Computed values

## Ti$_3$B$_4$Sb [#187]
phonons alone in r2SCAN, at 300 K results
mean free path of electrons at 300 K in r2SCAN: 9.2 nm

## CuFeO$_3$H$_2$F [#9]
r2SCAN meta-GGA results
density: 4.59 g/cm³
energy above competing phases: 15 meV/atom
cohesive energy: 4.19 eV/atom

## RuW$_5$Ti$_2$ [#123]
r2SCAN meta-GGA results
density: 14.90 g/cm³
cohesive energy: 7.18 eV/atom
states at Fermi level: 0.35 per eV per atom

## VSeCl [#109]
r2SCAN meta-GGA results
computed band gap: 0.1 eV

## Al$_2$TaTi [#139]
DFT (PBE) results
density of states within about 0.2 eV of the Fermi level: 0.629 states/eV per atom
mean Fermi velocity: 4.206 10⁵ m/s

## Cu$_3$Rb$_3$As$_2$ [#166]
HSE06 hybrid DFT results
volume: 28 Å³ per atom

## IrNi$_2$Re [#119]
DFT (PBE) results
formation energy: -0.1 eV per atom

## Ga$_2$SeS [#12], isolated sheet, 1 layer
r2SCAN+D3(BJ) results
remark: doubtful
hole mass (harmonic mean over directions): 3.171 m_e

## CdIr2Se4 [Fd-3m]
r2SCAN meta-GGA results
formation energy: -0.5 eV per atom

## InCo$_4$Lu [#216], double counting: fixed, kelvin: 600
PBEsol+DMFT at 600 K with a fixed double counting, paramagnetic results
paramagnet's gap by DMFT: 0.0 eV
mass enhancement by DMFT: 2.2
electronic heat capacity coefficient γ by DMFT, per formula unit: 76.2 mJ/(mol K²)
paramagnet's largest lasting local moment along one axis by DMFT: 0.7 μB
largest instantaneous local moment along one axis by DMFT: 1.56 μB

## Cu$_2$Ca$_3$S$_2$F$_4$ [#166]
HSE06 hybrid DFT results
computed band gap: 3.0 eV

## aluminum monoxycarbide [#26]
HSE06 hybrid DFT results
computed least direct gap: 3.61 eV
density: 3.08 g/cm³
energy above competing phases: 84 meV/atom
measured: Al2CO (wurtzite type, P63mc): density = 3.09 g/cm³ (X-ray density, x-ray diffraction)

## kotulskite (palladium monotelluride)
r2SCAN meta-GGA results
resistivity times mean free path, ρλ (along c): 7.279 10⁻¹⁶ Ω m²

## Ti$_3$LuN$_4$ [#221]
LAK results
remark: doubtful: it includes the strain energy of another functional's geometry
energy of mixing from LuN and TiN in the Fm-3m structure: 153.3 meV/atom

## PdNa$_2$P$_2$ [#14]
r2SCAN+rVV10 results
magnetic moment: 0.0 μB per atom

## BeZnS2 [P3m1]
DFT (PBEsol) results
lowest optical phonon at the zone centre (negative if imaginary): 108.4 cm⁻¹
mean electronic relative permittivity: 5.705
long-wavelength refractive index (mean over directions): 2.388